Calculations on BiInMg2 (space group Pmmn) with PET-OMAD-S (machine-learned potential) yield a unit cell volume (Z = 2) of 196.7 Å³.
Calculations on MoTh2 (space group I4/mcm) with r2SCAN+rVV10 yield a unit-cell volume of 314.3 Å³ and a number of formula units Z of 4.
Calculations on FeSeO3F (space group P21/c) with r2SCAN+U yield a unit cell volume of 310.3 Å³ and a number of formula units Z of 4.
Calculations on CdBiO2Cl (space group P21/m) with MACE-MPA-0+D3(BJ) (machine-learned potential) yield a volume of the conventional unit cell of 190.8 Å³ and a number of formula units Z of 2.
Calculations on dolomite calcium magnesium dicarbonate with r2SCANh yield a unit cell volume (hexagonal axes) of 317.4 Å³, a number of atoms in the cell of 30 and a volume per atom of 10.58 Å³.
Calculations on ZnHgSTe (space group R3m) with LDA yield a conventional cell volume (hexagonal axes) of 608.1 Å³ and a number of atoms in the cell of 24.
Calculations on barium indium oxide (space group I4/mmm) with PBE yield a unit cell volume of 322.1 Å³, a number of formula units Z of 2 and a volume per atom of 17.90 Å³.
With LDA, we obtain for C3H3N3S3 (space group P-1) a conventional cell volume of 574.4 Å³ and a number of atoms in the cell of 48.
Calculations on SnSi3 (space group C2/m) with r2SCAN yield a cell volume V (16 atoms) of 374.7 Å³.
With r2SCAN, we obtain for RuFe2Ge (space group Pmmm) a volume of the conventional unit cell (Z = 1) of 51.20 Å³.
Calculations on alpha-lanthanum metaborate with r2SCAN yield a volume of the unit cell of 422.4 Å³ and a number of formula units Z of 4.
Calculations on MoWGe2Si2 (space group Cm) with PBEsol yield a cell volume (24 atoms) of 339.0 Å³.
With vdW-DF3-opt1, we obtain for AlIrTaLi (space group F-43m) a volume of the conventional unit cell (Z = 4) of 230.0 Å³.
Calculations on NpInY2O8 (space group Cmmm) with r2SCAN yield a conventional cell volume of 343.4 Å³ and a number of formula units Z of 2.
With PBEsol, we obtain for MgAs4 (space group P21/c) a unit-cell volume of 230.2 Å³ and a number of atoms in the cell of 10.
Calculations on 2H-copper(I) gallium oxide with WC yield a volume of the conventional unit cell (Z = 2) of 88.18 Å³.
Calculations on Al5CoSc (space group P4/mmm) with r2SCAN yield a unit cell volume (7 atoms) of 111.6 Å³.
Calculations on Hf3Zr3GeSi2 (space group P-62m) with PET-MAD-S 1.6 (machine-learned potential) yield a conventional cell volume (Z = 1) of 175.8 Å³.
With LDA, we obtain for monoclinic HfO2 (space group P21/c) a volume of the conventional unit cell (Z = 4) of 132.1 Å³.
Calculations on Mg2CdC3N6 (space group C2/m) with r2SCAN yield a unit cell volume of 278.4 Å³ and a number of formula units Z of 2.
With r2SCAN+U+rVV10, we obtain for Rb3Mn2GeBr9 (space group P-3m1) a conventional cell volume of 466.2 Å³ and a number of formula units Z of 1.
Calculations on TaPd (space group P4/nmm) with MS-B86bl yield a cell volume V of 65.03 Å³ and a number of atoms in the cell of 4.
Calculations on VRaS3 (space group P63/mmc) with r2SCAN yield a unit cell volume of 233.9 Å³ and a number of formula units Z of 2.
Calculations on Pt2NiMgB (space group P-62m) with r2SCAN yield a conventional cell volume (15 atoms) of 196.2 Å³.
With PBEsol, we obtain for RhCaSi (space group P4/nmm) a unit cell volume (Z = 2) of 114.7 Å³.
With PBEsol+D3, we obtain for CuCaSb (space group P63/mmc) a cell volume V of 130.9 Å³ and a number of atoms in the cell of 6.
Calculations on Mn3V4 (space group R-3m) with MACE-MPA-0 (machine-learned potential) yield a volume of the unit cell (hexagonal axes) of 255.4 Å³ and a number of formula units Z of 3.
Calculations on ScB5P6 (space group Amm2) with PBE+D3(BJ) yield a cell volume V (24 atoms) of 372.8 Å³.
With r2SCAN, we obtain for Ti4SiN2 (space group Cmcm) a volume of the conventional unit cell of 338.2 Å³, a number of atoms in the cell of 28 and a volume per atom of 12.08 Å³.
With r2SCAN, we obtain for Sn2GaSr (space group P4/nmm) a volume of the conventional unit cell of 232.4 Å³ and a number of formula units Z of 2.
With r2SCAN, we obtain for LaBN2 (space group P-1) a conventional cell volume of 306.2 Å³, a number of formula units Z of 6 and a volume per atom of 12.76 Å³.
With PBEsol, we obtain for BiLa3O3 (space group C2/m) a cell volume of 611.7 Å³ and a number of formula units Z of 4.